Ge2SiSn [P-4m2, No. 115] | PET-OMAD-S (machine-learned potential) | cell volume V 98.53 Å³ | number of atoms in the cell 4
FeMn2Rh4Sn [Pmmn, No. 59] | DFT (r2SCAN) | cell volume V 233.0 Å³ | number of formula units Z 2 | volume per atom 14.56 Å³
PtS2Se8Sn4 [P3m1, No. 156] | rev-vdW-DF2 | cell volume V (15 atoms) 365.2 Å³ | volume per atom 24.35 Å³
Y2InAlN4 [P3m1] | DFT-PBEsol | cell volume V (8 atoms) 123.0 Å³
HfTa2Al4 [I4/mmm] | hybrid DFT (HSE06) | cell volume V (14 atoms) 241.9 Å³ | volume per atom 17.28 Å³
Sr2Fe4O7N [Cc] | DFT (r2SCAN) | cell volume V (56 atoms) 781.8 Å³
BaP2RhTi [F222, No. 22] | DFT-PBEsol | cell volume V 400.2 Å³ | number of formula units Z 4 | volume per atom 20.01 Å³
rock salt lutetium monosulfide [Fm-3m, No. 225] | DFT (r2SCAN) | cell volume V (8 atoms) 153.3 Å³
palladium dichloride [Pnnm, No. 58] | DFT-PBE | cell volume V (Z = 2) 193.7 Å³
AuCrTe2 [P-3m1, No. 164] | PET-OMat-S (machine-learned potential) | cell volume V 94.82 Å³ | number of atoms in the cell 4
CoIrNi [Imm2, No. 44] | DFT (r2SCAN) | cell volume V 72.66 Å³ | number of formula units Z 2
O6Sn2TiZr [P4mm, No. 99] | DFT (r2SCAN) | cell volume V (10 atoms) 137.4 Å³ | volume per atom 13.74 Å³
AsGa3InP3 [Amm2, No. 38] | MACE-MPA-0 (machine-learned potential) | cell volume V 367.7 Å³ | number of formula units Z 2 | volume per atom 22.98 Å³
antimony tritelluride [R-3m, No. 166] | PBE+D3(BJ) | cell volume V (hexagonal axes, 15 atoms) 471.9 Å³
Ag2La4N [I4/mmm, No. 139] | DFT (r2SCAN) | cell volume V (Z = 2) 394.5 Å³
AgSeO3 [P21/m] | MACE-MPA-0 (machine-learned potential) (remark: doubtful: it relaxed to a cell whose proportions differ from the given one's by over 8%) | cell volume V (Z = 4) 272.1 Å³